crystal  space group  theory  result
BaSrHgP2  Cmc21  GGA-PBEsol  unit-cell volume (Z = 4) 549.5 Å³
tetragonal TiSi  P4/mmm, No. 123  r²SCAN  unit cell volume 28.58 Å³; number of formula units Z 1; volume per atom 14.29 Å³
trigonal TaNbSn2Se6Te2  P3m1, No. 156  r²SCAN+rVV10  unit cell volume 610.6 Å³; number of formula units Z 2
orthorhombic Pb3C2Ge  C222_1, No. 20  GGA-PBE  unit cell volume 555.5 Å³; number of atoms in the cell 24
tetragonal LaSbSe  P4/nmm, No. 129  rev-vdW-DF2  unit cell volume (Z = 2) 167.1 Å³
tetragonal YCoIrGe2  I-4m2, No. 119  r²SCAN  cell volume V (Z = 2) 167.1 Å³
orthorhombic In5GaN3Sb3  Pmm2, No. 25  GGA-PBEsol  unit cell volume 271.6 Å³; number of formula units Z 1
orthorhombic TaTi3C4  Cmmm, No. 65  GGA-PBEsol  volume of the unit cell 162.9 Å³; number of atoms in the cell 16
thortveitite-type In2Si2O7  -  HSE  volume of the conventional unit cell (22 atoms) 264.1 Å³; volume per atom 12.00 Å³
tetragonal WS  I4_1md, No. 109  optB86b-vdW  unit cell volume (Z = 4) 116.1 Å³; volume per atom 14.51 Å³
tetragonal Ti3Mo5  P-4m2, No. 115  r²SCAN+SOC  conventional cell volume (8 atoms) 125.7 Å³
monoclinic In3AlN2Sb2  Cm, No. 8  r²SCAN  cell volume 358.2 Å³; number of atoms in the cell 16; volume per atom 22.39 Å³